Simulation summary

ordered Zr0.5Ti0.5Cu2 (No. 123) by r2SCAN meta-GGA → saturation magnetic polarisation Js 0.038 T, spin polarization of the density of states at the Fermi level 15 %
Ir2MnCa2 (No. 15) by r2SCAN meta-GGA → saturation magnetic polarisation Js 0.032 T, spin polarization of the density of states at the Fermi level -34 %
Al2VTi (No. 139) by r2SCAN meta-GGA → saturation magnetic polarisation Js 0.065 T, spin polarization of the density of states at the Fermi level -5 %
RbFeTeO6 (P312) by r2SCAN+U → saturation magnetic polarisation Js 0.25 T
YCo4Ge2 (P42/mnm) by r2SCAN meta-GGA → saturation magnetic polarisation Js 0.72 T, spin polarization of the density of states at the Fermi level -37 %
InCo13La6 (No. 140) by r2SCAN meta-GGA → saturation magnetic polarisation Js 0.63 T, spin polarization of the density of states at the Fermi level -24 %
CrCuRbTeSeS (No. 11) by r2SCAN meta-GGA → saturation magnetic polarisation Js 0.20 T, spin polarization of the density of states at the Fermi level 38 %
NpAuNaSe3 (No. 63) by r2SCAN+rVV10 → saturation magnetic polarisation Js 0.24 T
MnBaKCl5 (No. 15) by r2SCAN+U+rVV10 → saturation magnetic polarisation Js 0.22 T
Y2AgIn3 (Fmmm) by r2SCAN meta-GGA → saturation magnetic polarisation Js 0.033 T, spin polarization of the density of states at the Fermi level -2 %
Ti3MgCe4O12 (No. 2) by r2SCAN+U → saturation magnetic polarisation Js 0.28 T
AgCo4Nb (No. 216) by r2SCAN meta-GGA → saturation magnetic polarisation Js 0.88 T, spin polarization of the density of states at the Fermi level -67 %
Pt3Fe (No. 194) by r2SCAN meta-GGA → saturation magnetic polarisation Js 0.98 T, spin polarization of the density of states at the Fermi level -27 %; vs measured: Pt3Fe (disordered, Fm-3m): saturation moment per atom = 1 μB (disordered by plastic deformation, 24.9 at.% Fe)
Au2Rh2V (No. 139) by r2SCAN meta-GGA → saturation magnetic polarisation Js 0.14 T, spin polarization of the density of states at the Fermi level 24 %
SnIr2Y5 (No. 140) by r2SCAN meta-GGA → saturation magnetic polarisation Js 0.024 T, spin polarization of the density of states at the Fermi level 7 %
Cu4EuAs2 (No. 166) by r2SCAN meta-GGA → saturation magnetic polarisation Js 0.71 T, spin polarization of the density of states at the Fermi level 41 %
HgAg6F12 (No. 148) by r2SCAN meta-GGA → saturation magnetic polarisation Js 0.16 T, spin polarization of the density of states at the Fermi level -100 %
CaY2Ag (P4mm) by r2SCAN meta-GGA → saturation magnetic polarisation Js 0.17 T, spin polarization of the density of states at the Fermi level 37 %
SnVMn2 (No. 225) by r2SCAN meta-GGA → saturation magnetic polarisation Js 0.91 T, spin polarization of the density of states at the Fermi level 81 %
GaBa4Br3 (No. 13) by r2SCAN+rVV10 → saturation magnetic polarisation Js 0.013 T, spin polarization of the density of states at the Fermi level -46 %
TcCe3I3 (No. 11) by r2SCAN+rVV10 → saturation magnetic polarisation Js 0.16 T, spin polarization of the density of states at the Fermi level 47 %
Ba3Zn (Cmcm) by r2SCAN+rVV10 → saturation magnetic polarisation Js 0.045 T, spin polarization of the density of states at the Fermi level 23 %
CsIrCl6 (R-3m) by r2SCAN+rVV10 → saturation magnetic polarisation Js 0.10 T, spin polarization of the density of states at the Fermi level -100 %
Pt3Ni (No. 62) by r2SCAN meta-GGA → saturation magnetic polarisation Js 0.39 T, spin polarization of the density of states at the Fermi level -43 %
CrCo3O8 (No. 12) by r2SCAN+U+rVV10 → saturation magnetic polarisation Js 0.29 T
Cr3NiS6 (No. 148) by r2SCAN meta-GGA → saturation magnetic polarisation Js 0.44 T, spin polarization of the density of states at the Fermi level 38 %
HoCoFeCl7 (P-1) by r2SCAN+U+rVV10 (remark: 4f moments left out; the magnetic order is undecided) → saturation magnetic polarisation Js 0.37 T, energy gain of the FM state over the most stable alternative spin configuration -1 meV per magnetic atom
IrCa6Ba2 (No. 225) by r2SCAN meta-GGA → saturation magnetic polarisation Js 0.036 T, spin polarization of the density of states at the Fermi level -17 %
Mn3Sn2Ge (P6/mmm) by r2SCAN meta-GGA → saturation magnetic polarisation Js 0.81 T, spin polarization of the density of states at the Fermi level -26 %
Au3Pd12Mg (No. 123) by r2SCAN meta-GGA → saturation magnetic polarisation Js 0.057 T, spin polarization of the density of states at the Fermi level -17 %
NiPS4 (No. 12) by r2SCAN+rVV10 → saturation magnetic polarisation Js 0.11 T, spin polarization of the density of states at the Fermi level 87 %
Ti2YCaO6 (No. 7) by r2SCAN+U → saturation magnetic polarisation Js 0.10 T